First-principles data

In3CuCa6 (space group P21/m, No. 11); r2SCAN; energy above the ground-state hull 65 meV/atom; cohesive energy Ec 2.72 eV per atom; DOS at EF 0.39 per eV per atom; band value of the electronic specific heat coefficient 9.1 mJ/(mol K²); theoretical density 3.72 g/cm^3
CaScBi (space group I4/mmm); r²SCAN+rVV10; energy above the ground-state hull 0.0 meV/atom; cohesive energy Ec 3.83 eV per atom; DOS at EF 0.46 per eV per atom; band value of the electronic specific heat coefficient 3.27 mJ/(mol K²); theoretical density 5.69 g/cm^3; DFT+SOC formation energy -0.809 eV per atom
FeGeAsO (space group Pmc21, No. 26); r2SCAN; energy above the ground-state hull 336 meV/atom; cohesive energy Ec 3.99 eV per atom; DOS at EF 0.04 per eV per atom; band value of the electronic specific heat coefficient 0.40 mJ/(mol K²); theoretical density 5.10 g/cm^3
Pt3Co (space group Cmmm, No. 65); r2SCAN; energy above the ground-state hull 25 meV/atom; cohesive energy Ec 5.55 eV per atom; DOS at EF 0.66 per eV per atom; band value of the electronic specific heat coefficient 6.24 mJ/(mol K²); theoretical density 18.38 g/cm^3; DFT+SOC formation energy -0.095 eV per atom